Simulation summary

Ti6O (space group P-31c), V_O migration, path: the easiest that leads in all three directions | r2SCAN on a learned potential's paths | 3D migration barrier: 2.62 eV